Simulation summary

Crystal  Space group  System  Theory  Result
C14H16N2O6  P-1  at 8 GPa  r2SCAN+D3(BJ)  longest center-to-vertex distance in the H coordination polyhedron 1.092 angstrom; (V − V0)/V0 -20.74 %
LiHSe  Cc  +0.8% uniaxial strain along [001]  HSE06  longest center-to-vertex distance in the H coordination polyhedron 1.468 angstrom; mean transverse normal strain -0.220 %
C₁₄H₄Te₁₂  P1̄  3 GPa  r2SCAN+D3(BJ)  longest center-to-vertex distance in the H coordination polyhedron 1.086 angstrom; (V − V0)/V0 -13.08 %